Simulation summary

formula  space group  system  functional  remark  result  experiment
monoclinic Ba<sub>2</sub>SrAl<sub>2</sub>As<sub>4</sub>  C2/m, #12  -  PET-OMAD-S (machine-learned potential)  -  lowest optical phonon frequency at Γ (imaginary shown as negative) 56.59 cm⁻¹; orientation-averaged linear thermal expansion coefficient α<sub>L</sub>(300 K) 12.31 ppm/°C; Gruneisen gamma at 300 K 1.003; C<sub>p</sub> at 300 K 215.37 J/(mol K); third-law entropy at 298.15 K 342.27 J/(mol K)  -
NbV3Mo  C2/m  -  DFT (r2SCAN)  -  energy above the convex hull 78 meV/atom; E<sub>coh</sub> 5.23 eV/atom; electronic density of states at the Fermi level N(E<sub>F</sub>) 1.16 per eV per atom; unrenormalized Sommerfeld coefficient γ<sub>0</sub> 13.65 mJ/(mol K²); ρ<sub>calc</sub> 7.69 g/cm³  -
tetragonal Pr<sub>5</sub>Si<sub>4</sub>  P4<sub>1</sub>2<sub>1</sub>2, #92  -  r2SCAN, harmonic, at constant volume  -  constant-volume heat capacity at 298 K (r2SCAN, harmonic approximation) 212.4 J/(mol K)  -
a-Sn<sub>0.29</sub>In<sub>0.28</sub>Al<sub>0.25</sub>Ga<sub>0.18</sub>O<sub>1.645</sub>  -  -  r2SCAN+rVV10  a learned potential made the glass  phonon entropy S<sub>ph</sub> (T = 300 K) 2.27 k_B per atom; ZPVE 72.1 meV/atom  -
monoclinic Ti<sub>2</sub>Nb<sub>3</sub>Cu<sub>2</sub>  C2/m, #12  -  DFT (r2SCAN)  -  energy above the convex hull 86 meV/atom; E<sub>coh</sub> 5.20 eV/atom; electronic density of states at the Fermi level N(E<sub>F</sub>) 0.92 per eV per atom; unrenormalized Sommerfeld coefficient γ<sub>0</sub> 15.19 mJ/(mol K²); ρ<sub>calc</sub> 7.46 g/cm³  -
LaIrCd  Cmcm  -  DFT (r2SCAN)  -  energy above the convex hull 21 meV/atom; E<sub>coh</sub> 4.63 eV/atom; electronic density of states at the Fermi level N(E<sub>F</sub>) 0.48 per eV per atom; unrenormalized Sommerfeld coefficient γ<sub>0</sub> 3.39 mJ/(mol K²); ρ<sub>calc</sub> 10.19 g/cm³; formation energy per atom including spin-orbit coupling -0.571 eV/atom  -
orthorhombic La<sub>4</sub>PdSn<sub>3</sub>  Pmm2, #25  -  DFT (r2SCAN)  -  energy above the convex hull 91 meV/atom; E<sub>coh</sub> 4.55 eV/atom; electronic density of states at the Fermi level N(E<sub>F</sub>) 0.62 per eV per atom; unrenormalized Sommerfeld coefficient γ<sub>0</sub> 11.76 mJ/(mol K²); ρ<sub>calc</sub> 6.84 g/cm³; formation energy per atom including spin-orbit coupling -0.857 eV/atom  -
Ba5Au2  C2/c  -  DFT (r2SCAN)  -  energy above the convex hull 9 meV/atom; E<sub>coh</sub> 2.91 eV/atom; electronic density of states at the Fermi level N(E<sub>F</sub>) 1.03 per eV per atom; unrenormalized Sommerfeld coefficient γ<sub>0</sub> 17.01 mJ/(mol K²); ρ<sub>calc</sub> 5.63 g/cm³; formation energy per atom including spin-orbit coupling -0.483 eV/atom  -
HfNi5Sb  P4/mmm  -  DFT (r2SCAN)  -  energy above the convex hull 112 meV/atom; E<sub>coh</sub> 4.84 eV/atom; electronic density of states at the Fermi level N(E<sub>F</sub>) 0.49 per eV per atom; unrenormalized Sommerfeld coefficient γ<sub>0</sub> 8.05 mJ/(mol K²); ρ<sub>calc</sub> 10.05 g/cm³; formation energy per atom including spin-orbit coupling -0.249 eV/atom  -
orthorhombic LiNi<sub>2</sub>P<sub>2</sub>  Fmmm, #69  -  PBEsol+DMFT  -  γ<sub>el</sub> 6.850 mJ/(mol K²)  -
monoclinic PtNiSe<sub>4</sub>  P2/m, #10  -  PBEsol+DMFT  -  γ<sub>el</sub> 6.876 mJ/(mol K²)  -
monoclinic NiV<sub>2</sub>Te<sub>4</sub>  C2/m, #12  -  DFT (r2SCAN)  -  energy above the convex hull 52 meV/atom; E<sub>coh</sub> 3.72 eV/atom; electronic density of states at the Fermi level N(E<sub>F</sub>) 0.29 per eV per atom; unrenormalized Sommerfeld coefficient γ<sub>0</sub> 4.83 mJ/(mol K²); ρ<sub>calc</sub> 6.85 g/cm³; formation energy per atom including spin-orbit coupling -0.418 eV/atom  -
a-As<sub>0.26</sub>Te<sub>0.4</sub>Se<sub>0.34</sub>  -  -  r2SCAN+rVV10  a learned potential made the glass  phonon entropy S<sub>ph</sub> (T = 300 K) 5.57 k_B per atom; ZPVE 21.7 meV/atom  -
cubic YScPdCu  F-43m, #216  -  DFT (r2SCAN)  -  energy above the convex hull 56 meV/atom; E<sub>coh</sub> 4.58 eV/atom; electronic density of states at the Fermi level N(E<sub>F</sub>) 0.69 per eV per atom; unrenormalized Sommerfeld coefficient γ<sub>0</sub> 6.52 mJ/(mol K²); ρ<sub>calc</sub> 6.52 g/cm³  -
orthorhombic VCoGe  Pnma, #62  -1% (100) biaxial strain  PBEsol+DMFT  -  γ<sub>el</sub> 3.783 mJ/(mol K²)  -
monoclinic Eu<sub>3</sub>Al<sub>2</sub>P<sub>4</sub>  C2/c, #15  -  DFT (r2SCAN)  -  energy above the convex hull 0.0 meV/atom; E<sub>coh</sub> 4.23 eV/atom; electronic density of states at the Fermi level N(E<sub>F</sub>) 0.07 per eV per atom; unrenormalized Sommerfeld coefficient γ<sub>0</sub> 1.44 mJ/(mol K²); ρ<sub>calc</sub> 4.97 g/cm³  Eu3Al2P4 (phase not stated): density 4.858 g/cm³ (single crystal, 200 K, X-ray density, X-ray diffraction)
cubic NbMn  Pm-3m, #221  -  DFT (r2SCAN)  -  E<sub>coh</sub> 4.81 eV/atom; electronic density of states at the Fermi level N(E<sub>F</sub>) 0.30 per eV per atom; unrenormalized Sommerfeld coefficient γ<sub>0</sub> 1.40 mJ/(mol K²); ρ<sub>calc</sub> 8.64 g/cm³  -
rhombohedral CoRuF<sub>6</sub>  R-3, #148  -  r2SCAN+U  -  heat capacity C<sub>v</sub> at 50 K 29.6 J/(mol K); heat capacity C<sub>v</sub> at 100 K 78.4 J/(mol K); heat capacity C<sub>v</sub> at 200 K 137.6 J/(mol K); heat capacity C<sub>v</sub> at 298 K 164.8 J/(mol K); heat capacity C<sub>v</sub> at 600 K 189.6 J/(mol K); heat capacity C<sub>v</sub> at 1000 K 196.0 J/(mol K)  -
tetragonal Zr<sub>3</sub>MoAu<sub>2</sub>  P4/mmm, #123  cell parameters taken from Zr<sub>3</sub>MoRh<sub>2</sub>  PBEsol+DMFT  -  γ<sub>el</sub> 11.514 mJ/(mol K²)  -
triclinic CoIrSb<sub>2</sub>O<sub>8</sub>  P-1, #2  -1.5% (010) biaxial strain  PBEsol+DMFT  -  γ<sub>el</sub> 13.54 mJ/(mol K²)  -
MgPdTi6S12  C2/m  -  DFT (r2SCAN)  -  energy above the convex hull 5 meV/atom; E<sub>coh</sub> 4.96 eV/atom; electronic density of states at the Fermi level N(E<sub>F</sub>) 0.47 per eV per atom; unrenormalized Sommerfeld coefficient γ<sub>0</sub> 22.2 mJ/(mol K²); ρ<sub>calc</sub> 3.60 g/cm³  -
cubic ScRuRhGe  F-43m, #216  -  DFT (r2SCAN)  -  energy above the convex hull 0.0 meV/atom; E<sub>coh</sub> 5.72 eV/atom; electronic density of states at the Fermi level N(E<sub>F</sub>) 0.10 per eV per atom; unrenormalized Sommerfeld coefficient γ<sub>0</sub> 0.96 mJ/(mol K²); ρ<sub>calc</sub> 9.13 g/cm³  -
orthorhombic Y<sub>2</sub>NiGe<sub>3</sub>  Pmm2, #25  -  DFT (r2SCAN)  -  energy above the convex hull 43 meV/atom; E<sub>coh</sub> 4.87 eV/atom; electronic density of states at the Fermi level N(E<sub>F</sub>) 0.41 per eV per atom; unrenormalized Sommerfeld coefficient γ<sub>0</sub> 5.82 mJ/(mol K²); ρ<sub>calc</sub> 6.38 g/cm³  -
NbTaGe2Sb2  P4mm  -  PBEsol+DMFT  -  γ<sub>el</sub> 4.374 mJ/(mol K²)  -
amorphous Si56H44 at 1.948 g/cm³  -  -  r2SCAN+rVV10  a learned potential made the glass  phonon entropy S<sub>ph</sub> (T = 300 K) 1.73 k_B per atom; ZPVE 127 meV/atom  -
trigonal ScRu<sub>3</sub>Sn<sub>2</sub>  P-3m1, #164  -  PBEsol+DMFT  -  γ<sub>el</sub> 4.800 mJ/(mol K²)  -
tetragonal SrMg<sub>2</sub>PtZn  I4mm, #107  -  DFT (r2SCAN)  -  energy above the convex hull 34 meV/atom; E<sub>coh</sub> 3.01 eV/atom; electronic density of states at the Fermi level N(E<sub>F</sub>) 0.44 per eV per atom; unrenormalized Sommerfeld coefficient γ<sub>0</sub> 5.20 mJ/(mol K²); ρ<sub>calc</sub> 5.77 g/cm³; formation energy per atom including spin-orbit coupling -0.514 eV/atom  -
tetragonal Sr<sub>2</sub>CuAu<sub>4</sub>Ge<sub>3</sub>  P-4m2, #115  -  DFT (r2SCAN)  -  energy above the convex hull 18 meV/atom; E<sub>coh</sub> 3.77 eV/atom; electronic density of states at the Fermi level N(E<sub>F</sub>) 0.34 per eV per atom; unrenormalized Sommerfeld coefficient γ<sub>0</sub> 7.9 mJ/(mol K²); ρ<sub>calc</sub> 9.84 g/cm³; formation energy per atom including spin-orbit coupling -0.510 eV/atom  -
orthorhombic Ti<sub>2</sub>TaSi<sub>3</sub>  Cmmm, #65  -  PBEsol+DMFT  -  γ<sub>el</sub> 10.020 mJ/(mol K²)  -
HfZrSi  Fmmm  -  DFT (r2SCAN)  -  energy above the convex hull 3 meV/atom; E<sub>coh</sub> 6.38 eV/atom; electronic density of states at the Fermi level N(E<sub>F</sub>) 0.43 per eV per atom; unrenormalized Sommerfeld coefficient γ<sub>0</sub> 3.03 mJ/(mol K²); ρ<sub>calc</sub> 8.70 g/cm³; formation energy per atom including spin-orbit coupling -0.805 eV/atom  -
cubic Mn<sub>3</sub>Pt  Pm-3m, #221  -  PBEsol+DMFT  -  γ<sub>el</sub> 53.96 mJ/(mol K²)  -
tetragonal ZrRuNiSi<sub>2</sub>  I-4m2, #119  -  PBEsol+DMFT  -  γ<sub>el</sub> 5.980 mJ/(mol K²)  -